Crystal; Symmetry; Functional; Remark; Result
GeTe2F12; Pnnm, orthorhombic; DFT-r2SCAN; -; "formation energy relative to the convex hull 0.0 meV per atom; cohesive energy 3.64 eV per atom; theoretical density 3.77 g/cm³; formation energy with SOC -2.362 eV per atom"
PbCd4S5; I4/mmm; DFT-r2SCAN; -; "theoretical density 6.273 g/cm³; ⟨dNN⟩ 2.696 Å; a-axis lattice constant 3.963 Å; unit-cell parameter c 27.55 Å; mean bond length between the S site and its 6 nearest neighbours 2.787 Å"
a-GeAsTeS (atomic ratio Ge:As:Te:S = 21:26:48:5); -; DFT-r2SCAN; a learned potential made the glass; low-frequency dielectric constant 20.515
La5Mg2Mn3O15; P-1, triclinic; r2SCAN+U; -; ΔEf -3.2 eV per atom